r²SCAN+rVV10 run on Ba3SnI8 [C222, No. 21] finished: ΔE_hull = 111 meV atom⁻¹, atomization energy per atom = 3.41 eV/atom, theoretical density = 4.08 g/cm^3, ΔE_f with SOC = -1.574 eV/atom
optB86b-vdW run on PbGe2Si2 [R3m, No. 160] finished: DOS near E_F (about ±0.2 eV) = 0.078 states/eV per atom